DFT results

According to r2SCAN with HSE06's shift, amorphous Ge15Se75Te10 (remark: a learned potential made the glass) has a refractive index (1550 nm) of 2.725. According to r2SCAN with HSE06's shift, a-Ge<sub>29</sub>Si<sub>32</sub>Se<sub>39</sub> (at.%) (remark: a learned potential made the glass) has a refractive index (1550 nm) of 3.229.